- W(S0.9395Te0.0605)2 (R3m), substitutionally disordered alloy: r2SCAN+rVV10 alloy mixing energy E_mix 9.0 meV atom⁻¹, interaction parameter of mixing Ω_mix 0.238 eV per shared site, theoretical density 7.67 g/cc, excess volume relative to Vegard's law 1.1 %